Calculations on AlGe5Mn6Y (P-6m2, hexagonal) with r2SCAN yield a unit cell volume (13 atoms) of 197.3 Å³.
Calculations on GeOSn (Cmcm, orthorhombic) with r²SCAN+rVV10 yield a unit cell volume (156 atoms) of 2934 Å³.
With r2SCAN, we obtain for NaNpP2O7 (C2) a unit-cell volume (Z = 2) of 308.9 Å³.
Calculations on BaMgC2O6 (R-3m) with PBE yield a unit-cell volume (hexagonal axes, Z = 3) of 376.8 Å³.
Calculations on Ir4P4TeS3 (R3) with r2SCAN yield a unit-cell volume (hexagonal axes, 36 atoms) of 580.5 Å³ and a volume per atom of 16.12 Å³.
With MS2, we obtain for MoN6W5 (P-6m2, hexagonal) a unit cell volume of 122.0 Å³, a number of atoms in the cell of 12 and a volume per atom of 10.16 Å³.
With r2SCAN, we obtain for alpha-sodium trioxovanadate(V) (C2/c, monoclinic) a cell volume V of 553.6 Å³, a number of atoms in the cell of 40 and a volume per atom of 13.84 Å³.
Calculations on GdIn2Ni (Cmcm, orthorhombic) with PET-OMat-S (machine-learned potential) yield a cell volume V (Z = 4) of 341.1 Å³.
With PET-OMAD-S (machine-learned potential), we obtain for As3La6SbSe2 (C2, monoclinic) a unit-cell volume of 704.4 Å³ and a number of formula units Z of 2.
With PET-MAD-S 1.6 (machine-learned potential), we obtain for AtBi3O4 (P4/mmm, tetragonal) a volume of the unit cell of 158.5 Å³ and a number of formula units Z of 1.
Calculations on Bi4Na2O7 (C2/c, monoclinic) with r2SCAN yield a volume of the unit cell of 999.4 Å³ and a number of atoms in the cell of 52.
With r2SCAN, we obtain for CsGe2K (P23, cubic) a conventional cell volume (64 atoms) of 2360 Å³.
With PET-MAD-S 1.6 (machine-learned potential), we obtain for BaLi2PSb (I4mm, tetragonal) a unit cell volume (Z = 2) of 234.2 Å³ and a volume per atom of 23.42 Å³.
Calculations on Ag6MoO8Si (I4_1/amd, tetragonal) with r2SCAN yield a unit cell volume (Z = 4) of 910.1 Å³.
With PET-OMAD-S (machine-learned potential), we obtain for CGaZr2 (C2/m, monoclinic) a cell volume V (Z = 2) of 131.6 Å³.
Calculations on GeNi6Si (P4/mmm, tetragonal) with OFR2 yield a unit cell volume (8 atoms) of 85.20 Å³.
With HSE06, we obtain for ReSiSr (P4/nmm, tetragonal) a unit cell volume (Z = 2) of 143.2 Å³ and a volume per atom of 23.87 Å³.
With r2SCAN, we obtain for N4Ti2Zr (C2/m, monoclinic) a volume of the unit cell (Z = 2) of 164.1 Å³ and a volume per atom of 11.72 Å³.
Calculations on O (P42/mnm) with r²SCAN+rVV10 yield a unit cell volume (4 atoms) of 62.93 Å³ and a volume per atom of 15.73 Å³.
With r²SCAN+rVV10, we obtain for Mg3HgSe4 (P-43m) a unit cell volume of 213.8 Å³ and a number of formula units Z of 1.
Calculations on Ga2Ir2LaSr (P-3m1, trigonal) with PBEsol yield a cell volume V of 133.1 Å³, a number of formula units Z of 1 and a volume per atom of 22.18 Å³.
Calculations on K2Pb2S3 (I2_13, cubic) with r²SCAN+rVV10 yield a volume of the conventional unit cell (28 atoms) of 834.7 Å³.
With r²SCAN+U, we obtain for HoMoO6Sr2 (P2_1/c, monoclinic) a unit-cell volume of 276.4 Å³ and a number of atoms in the cell of 20.
Calculations on La4PSbTe2 (P2/m, monoclinic) with r²SCAN+rVV10 yield a unit-cell volume (Z = 1) of 259.7 Å³.
Calculations on OsPd5 (Cmmm, orthorhombic) with PBEsol yield a cell volume V of 172.6 Å³, a number of atoms in the cell of 12 and a volume per atom of 14.38 Å³.
With PET-MAD-S 1.6 (machine-learned potential), we obtain for Nb3Zn2 (I4/mmm, tetragonal) a volume of the conventional unit cell (10 atoms) of 168.2 Å³.
Calculations on KN2Nb (I-42d, tetragonal) with PBE yield a unit cell volume (Z = 4) of 300.0 Å³ and a volume per atom of 18.75 Å³.
Calculations on PaSiTe (I4/mmm) with r²SCAN+rVV10 yield a unit cell volume (Z = 4) of 289.2 Å³.
With r2SCAN, we obtain for Cu2Ge2Yb (I4/mmm, tetragonal) a conventional cell volume (10 atoms) of 167.4 Å³.
With r2SCAN, we obtain for Cu4O4S3SeY4 (I4mm, tetragonal) a conventional cell volume of 494.8 Å³ and a number of atoms in the cell of 32.
With r2SCAN, we obtain for B31 nickel monosilicide a volume of the conventional unit cell of 95.12 Å³ and a number of formula units Z of 4.
Calculations on C4Hf2Lu3Sc (C2, monoclinic) with r2SCAN yield a unit cell volume (20 atoms) of 327.8 Å³.